First-principles data

Y10PtIn3 in P63/mmc; r2SCAN; magnetization: 0.065 T; spin polarization at the Fermi level: 1 %
Ba6AuZn2 in C2/m; r2SCAN; magnetization: 0.006 T; spin polarization at the Fermi level: -1 %
Sr2NiPuO6 in P21/c; r²SCAN+U; magnetization: 0.35 T
Sr2InRhO6 in Fm-3m; r2SCAN; magnetization: 0.18 T; spin polarization at the Fermi level: -100 %
Fe5Co2 in P-1; r2SCAN; magnetization: 2.48 T; spin polarization at the Fermi level: -31 %
Y10Ga3Bi3 in P-62m; r2SCAN; magnetization: 0.023 T; spin polarization at the Fermi level: -8 %
Sc2S in P63/mmc; r2SCAN; magnetization: 0.27 T; spin polarization at the Fermi level: -54 %
MgFeV(P2O7)2 in P1; r²SCAN+U; magnetization: 0.13 T
Ba3Mn2PuO9 in P-3m1; r²SCAN+U; magnetization: 0.56 T; spin polarization at the Fermi level: 100 %
Co2MnV3(PO4)6 in P1; r²SCAN+U; magnetization: 0.38 T
USnSe3 in P21/m; r²SCAN+rVV10; magnetization: 0.17 T
KYb2F7 in Cmmm; r2SCAN; magnetization: 0.14 T
Sc8FeSn2 in Immm; r2SCAN; magnetization: 0.22 T; spin polarization at the Fermi level: 36 %
Ag2MnAuCl8 in P-1; r²SCAN+U; magnetization: 0.16 T
ZrNi4Pd in F-43m; r2SCAN; magnetization: 0.19 T; spin polarization at the Fermi level: -59 %
Zr5CoZn4 in P4/mmm; r2SCAN; magnetization: 0.094 T; spin polarization at the Fermi level: 25 %
Cs2LiPa2Se6 in C2/m; r²SCAN+rVV10; magnetization: 0.031 T
TlSrCrF6 in Imma; r²SCAN+U; magnetization: 0.24 T
KCu2SnF8 in P-1; r2SCAN; magnetization: 0.065 T; spin polarization at the Fermi level: -100 %
CsNpTe2 in R-3m; r²SCAN+rVV10; magnetization: 0.28 T
Y6VO12 in R-3; r2SCAN; magnetization: 0.047 T; spin polarization at the Fermi level: -100 %
TiV5Fe6 in Cmmm; r2SCAN; magnetization: 0.33 T; spin polarization at the Fermi level: 33 %
Mn2CrVTe6 in R3; r²SCAN+rVV10; magnetization: 0.60 T; spin polarization at the Fermi level: 91 %
CaSc2Ni9 in R-3m; r2SCAN; magnetization: 0.18 T; spin polarization at the Fermi level: -40 %
PuAm2O6 in P-3m1; r2SCAN; magnetization: 1.39 T; spin polarization at the Fermi level: 100 %
YScC in C2/m; r²SCAN+rVV10; magnetization: 0.056 T; spin polarization at the Fermi level: -8 %
V2FeCoIr2Al2 in P-4m2; r2SCAN; magnetization: 0.046 T; spin polarization at the Fermi level: 7 %
Sr3Ca2Mg4 in P-3m1; r2SCAN; magnetization: 0.018 T; spin polarization at the Fermi level: 10 %
MnV2SbO8 in Cmmm; r²SCAN+U; magnetization: 0.56 T
NiPd14Cu in Amm2; r2SCAN; magnetization: 0.30 T; spin polarization at the Fermi level: -67 %
Pu3I7Br in P3m1; r²SCAN+rVV10; magnetization: 0.00 T; spin polarization at the Fermi level: -4 %
NiGaAm3S7 in P63; r2SCAN; magnetization: 0.82 T